Simulation summary

We ran r²SCAN on Fe7Co2 (space group P-3m1) and found that its cell volume per atom is 11 Å3/atom.

When AsCrF6 (space group R-3) is calculated with PET-OMat-S (machine-learned potential) (remark: without LO-TO splitting), the highest Γ-point phonon frequency is 553 cm⁻¹.

When zinc metastannate (space group P4/mbm) is calculated with rigid-ion Morse (force field), the cell volume per atom is 12 Å3/atom.

When a (1 1 0)-oriented IrCoGa2 surface (space group P4/mmm) (8.3 Å slab) is calculated with r2SCAN+rVV10, the vacuum work function is 4.9 eV.

When AgBiSn2Te4 (space group P2/m) is calculated with r2SCAN+rVV10, the Fermi-level DOS projected onto Ag 4d orbitals (per eV per Ag atom) is 0.023, the Fermi-level DOS projected onto Bi 6s orbitals (per eV per Bi atom) is 0.002, the Fermi-level DOS projected onto Bi 6p orbitals (per eV per Bi atom) is 0.20, the Fermi-level DOS projected onto Sn 5s orbitals (per eV per Sn atom) is 0.049, the Fermi-level DOS projected onto Sn 5p orbitals (per eV per Sn atom) is 0.088 and the Fermi-level DOS projected onto Te 5s orbitals (per eV per Te atom) is 0.010.

When CaAuZn2Al (space group Imm2) is calculated with r²SCAN, the second-order elastic constant C44 is 34.4 GPa, the second-order elastic constant C55 is 31.3 GPa and the second-order elastic constant C66 is 28.0 GPa.

We ran r2SCAN+U+rVV10 shifted to the HSE06 gap on FeVCl6 (space group C2/c) and found that its calculated absorption onset energy minus bandgap is 0.07 eV, its absorption threshold for vertical transitions at α = 10 μm⁻¹ is 2.84 eV, its α_direct at λ = 589 nm is 0.00 per μm and its ideal solar conversion efficiency of a 0.5 micron thick PV cell without phonon-assisted absorption is 10.5 %.

When Sc4Mg3Ag2 (space group C2/m) is calculated with r²SCAN, the (ρλ)_max (worst transport axis) is 39.7 ×10⁻¹⁶ Ω m².

When CsEr6CI12 (space group R-3) is calculated with r2SCAN+rVV10, the arithmetic mean of the phonon frequencies is 97 cm⁻¹, the Debye temperature from the mean lattice vibrational frequency is 185 K, the maximum phonon gap width Δω_max is 97 cm⁻¹, the zero-point energy correction is 18.0 meV atom⁻¹ and the constant-volume specific heat (Cv, 298 K) is 0.182 J/g·K.

When CsKMnF2Cl4 (space group I-4m2) is calculated with r²SCAN, the cell volume per atom is 26 Å3/atom.

When FrVOCl4 (space group C2) is calculated with r2SCAN+U+rVV10, the bulk modulus B is 13 GPa.

We ran r2SCAN, Reuss's bound at 300 K on Ruddlesden-Popper Ba2ZrO4 (space group I4/mmm) and found that its BR (300 K, r2SCAN) is 110.6 GPa.